Q: What does r²SCAN+rVV10 give for a Fddd TiSi2(010)/R-3m LiPb(10-11) stack?
A: The interface separation energy is 1.40 J/m2, the shortest interatomic distance across the interface is 2.74 Å and the work function difference (TiSi2 minus LiPb) is 0.56 eV.

Q: What does r²SCAN+rVV10 give for Ia-3 Dy2O3(110) on P-43m Cu3VS4(110)?
A: The interface separation energy is 1.13 J/m2, the shortest interatomic distance across the interface is 1.84 Å and the interface dipole is -1.35 eV.

Q: What does r²SCAN+rVV10 give for a Fd-3m YPt2(110)/Im-3m W(110) stack, fit 2?
A: The interface separation energy is 4.11 J/m2, the shortest interatomic distance across the interface is 2.47 Å and the work function difference (YPt2 minus W) is -0.394 eV.

Task: estimate the r²SCAN+rVV10 result for an I4/mmm Sr4As2O(001)/P-4m2 Ga2AsP(001) [zincblende (100)] stack.
Answer: interface separation energy 1.08 J/m2, shortest interatomic distance across the interface 2.42 Å and interface dipole -1.65 eV

Task: estimate the r²SCAN+rVV10 result for a P42/mnm MgF2(110)/F-43m TiNiSn(110) stack.
Answer: interface separation energy 0.64 J/m2, shortest interatomic distance across the interface 2.10 Å and interface dipole 0.41 eV

Q: What does r²SCAN+rVV10 give for a Fm-3m Rh(110)/Pa-3 MgSe2(110) stack (remark: this method failed a lab check: work of separation)?
A: The interface separation energy is 2.88 J/m2.

Task: estimate the r²SCAN+rVV10 result for a Fm-3m HoTe(100)/Im-3m W(100) stack, fit 4.
Answer: interface separation energy 2.21 J/m2, shortest interatomic distance across the interface 2.69 Å and work function difference (HoTe minus W) -1.04 eV

Q: What does r²SCAN+rVV10 give for a P63mc GaN(0001)A/P63/mmc MoTe2(0001) stack, fit 2?
A: The interface separation energy is 0.601 J/m2, the shortest interatomic distance across the interface is 2.04 Å and the interface dipole is 0.594 eV.

Task: estimate the r²SCAN+rVV10 result for a F-43m GaSb(100)/Fm-3m LaP(100) stack.
Answer: interface separation energy 1.00 J/m2, shortest interatomic distance across the interface 2.38 Å and interface dipole 0.888 eV

Task: estimate the r²SCAN+rVV10 result for a F-43m BN(110)/F-43m BP(110) stack.
Answer: interface separation energy 1.22 J/m2, shortest interatomic distance across the interface 1.56 Å and interface dipole -0.24 eV

Task: estimate the r²SCAN+rVV10 result for a F-43m CdS(110)/Pnma GdScO3(001) stack.
Answer: interface separation energy 1.33 J/m2 and shortest interatomic distance across the interface 2.26 Å

Task: estimate the r²SCAN+rVV10 result for NiAl(110) on BaO-ended BaTiO3(001) (cubic perovskite structure) (remark: the interface didn't stay intact; this method failed a lab check: a work of adhesion's change between two substrates).
Answer: work of interfacial separation per unit area 0.84 J/m2, work of adhesion (capped at twice the metal surface energy) 0.84 J/m2 and contact angle θ 125 deg